| Compound | Symmetry | Functional | Result |
|---|---|---|---|
| Ge2 Ir1 Ru1 Y1 | I-4m2 | r2SCAN meta-GGA | electric field gradient Vzz at Y -6.56 ×10²¹ V/m²; quadrupole asymmetry parameter for yttrium 0.00; electric field gradient Vzz at Ge 4.58 ×10²¹ V/m²; quadrupole asymmetry parameter for germanium 0.50; magnitude of CQ(Ge) 21.7 MHz; highest nuclear quadrupole resonance frequency of germanium 3.54 MHz |
| Ra2Cu2Cm2Ti2O11 | P4/mmm | r²SCAN+U | electric field gradient Vzz at Ti -4.86 ×10²¹ V/m²; quadrupole asymmetry parameter for titanium 0.00; magnitude of CQ(Ti) 29.0 MHz; highest nuclear quadrupole resonance frequency of titanium 6.22 MHz |
| Ca2 Ge2 Sn1 | P4/mbm | r2SCAN meta-GGA | electric field gradient Vzz at Ge -11.2 ×10²¹ V/m²; quadrupole asymmetry parameter for germanium 0.34; magnitude of CQ(Ge) 53.2 MHz; highest nuclear quadrupole resonance frequency of germanium 8.78 MHz |
| Li1 O3 Pu1 | Pnma | r²SCAN+U | electric field gradient Vzz at Li 0.23 ×10²¹ V/m²; quadrupole asymmetry parameter for lithium 0.63; magnitude of CQ(Li) 0.219 MHz; highest nuclear quadrupole resonance frequency of lithium 0.116 MHz |